- Fm-3m SrF2(111) on I41/amd Mg2NF(101), fit 2: r2SCAN+rVV10 work of separation 0.694 J/m², shortest distance across 1.97 Å, interface dipole -0.204 eV
- fcc Ag(110) deposited on trigonal SrZn2P2(0001), fit 3: r2SCAN+rVV10 (remark: this method failed a lab check: work of separation) work of separation 1.24 J/m²
- cubic SiC2N4(100) deposited on tetragonal BAsO4(100): r2SCAN+rVV10 work of separation 1.26 J/m², shortest distance across 1.49 Å, interface dipole -0.0526 eV
- P63/mmc PtSb(10-10) on Cmcm YGe3(021): r2SCAN+rVV10 work of separation 1.40 J/m², shortest distance across 2.41 Å, contact potential 0.130 eV
- monoclinic NdS2(010) deposited on cubic BaSnO3(100), fit 2: r2SCAN+rVV10 work of separation 1.16 J/m², shortest distance across 2.36 Å, interface dipole 0.424 eV
- rhombohedral Ge4As2Te7(0001) deposited on cubic CdS(111)A: r2SCAN+rVV10 work of separation 0.397 J/m², shortest distance across 3.15 Å, interface dipole -0.455 eV
- cubic InAs(110) deposited on tetragonal CdGeAs2(101): r2SCAN+rVV10 work of separation 0.663 J/m², shortest distance across 2.57 Å, interface dipole -0.0978 eV
- rock-salt MgO(100) deposited on cubic Xe(100): r2SCAN+rVV10 work of separation 0.191 J/m², shortest distance across 3.36 Å, interface dipole 0.385 eV
- cubic KCl(100) deposited on chalcopyrite CaGeN2(100): r2SCAN+rVV10 work of separation 0.573 J/m², shortest distance across 2.64 Å, interface dipole -1.14 eV
- cubic InAs(111)A deposited on rhombohedral Bi2Te2Se(0001): r2SCAN+rVV10 work of separation 0.383 J/m², shortest distance across 3.20 Å
- Fm-3m PbTe(100) on I4/mmm Ca4P2O(001): r2SCAN+rVV10 work of separation 1.05 J/m², shortest distance across 3.00 Å, interface dipole 1.89 eV
- hexagonal Ti5Si3(10-10) deposited on cubic TiPtSn(110): r2SCAN+rVV10 (remark: this method failed a lab check: work of separation) work of separation 3.55 J/m²
- interface between Ru(0001) and Pt2Si(100) (ThH2 structure): r2SCAN+rVV10 work of separation 4.17 J/m², work of adhesion (at most twice the metal's surface energy) 4.17 J/m², contact angle 73 degrees, spacing 2.07 Å
- orthorhombic YAlO3(001) deposited on orthorhombic Ca2Si(011), fit 2: r2SCAN+rVV10 work of separation 1.29 J/m², shortest distance across 2.16 Å, interface dipole 0.131 eV
- P21/m HfSe3(001) on F-43m ScNiSb(110): r2SCAN+rVV10 work of separation 1.02 J/m², shortest distance across 2.40 Å, interface dipole 0.687 eV
- fcc Pt(100) deposited on orthorhombic Ag3Sn(100), fit 3: r2SCAN+rVV10 work of separation 3.48 J/m², shortest distance across 2.57 Å, contact potential 1.19 eV
- tetragonal TaP(101) deposited on C15 PrMg2(110): r2SCAN+rVV10 work of separation 3.04 J/m², shortest distance across 2.47 Å, contact potential 2.29 eV
- Fm-3m Ir(100) on P-6m2 ZrTe(10-10): r2SCAN+rVV10 work of separation 2.39 J/m², shortest distance across 2.62 Å, contact potential 1.06 eV
- CsCl-type PrHg(100) deposited on cubic SrZrO3(100): r2SCAN+rVV10 (remark: this method failed a lab check: work of separation) work of separation 1.93 J/m²
- TiAl(101) on BeAl2O4(100) (olivine structure): r2SCAN+rVV10 (remark: this method failed a lab check: a work of adhesion's change between two substrates) work of separation 1.72 J/m², work of adhesion (at most twice the metal's surface energy) 1.72 J/m², contact angle 99.1 degrees
- bcc Cs(110) deposited on hexagonal Mg(0001): r2SCAN+rVV10 work of separation 0.523 J/m², shortest distance across 3.68 Å, contact potential -1.72 eV
- cubic LiBr(100) deposited on cubic BaO(100): r2SCAN+rVV10 work of separation 0.479 J/m², shortest distance across 2.18 Å, interface dipole 3.66 eV
- hexagonal WSe2(0001) deposited on trigonal AlPO4(0001): r2SCAN+rVV10 work of separation 0.302 J/m², shortest distance across 2.85 Å, interface dipole -0.718 eV
- cubic LaMg(100) deposited on monoclinic HfSe3(001): r2SCAN+rVV10 (remark: this method failed a lab check: work of separation) work of separation 2.24 J/m²
- Fd-3m LaPt2(100) on Pm-3n Nb3Pt(100): r2SCAN+rVV10 work of separation 3.47 J/m², shortest distance across 2.51 Å, contact potential 0.20 eV
- L21 Co2FeAl(100) deposited on tetragonal Cu2ZnGeSe4(001): r2SCAN+rVV10 (remark: this method failed a lab check: work of separation) work of separation 2.16 J/m²
- interface between NiAl(110) and HfO2(−111) (baddeleyite structure): r2SCAN+rVV10 (remark: this method failed a lab check: a work of adhesion's change between two substrates) work of separation 1.02 J/m², work of adhesion (at most twice the metal's surface energy) 1.02 J/m², contact angle 119 degrees
- cubic Fe(110) deposited on SiC(110) [F-43m]: r2SCAN+rVV10 (remark: this method failed a lab check: work of separation) work of separation 3.80 J/m²
- Cu3Au(111) on NiSi(210) (MnP structure): r2SCAN+rVV10 work of separation 3.08 J/m², work of adhesion (at most twice the metal's surface energy) 3.08 J/m², contact angle 27 degrees, spacing 1.55 Å
- L12 VIr3(111) deposited on hexagonal BaAgSb(0001): r2SCAN+rVV10 (remark: this method failed a lab check: work of separation) work of separation 0.989 J/m²
- Pm-3m Ni3Si(111) on R-3 NaBiO3(0001): r2SCAN+rVV10 (remark: this method failed a lab check: work of separation) work of separation 2.88 J/m²
- B2 VTc(100) deposited on orthorhombic Al4CO4(010): r2SCAN+rVV10 (remark: this method failed a lab check: work of separation) work of separation 2.02 J/m²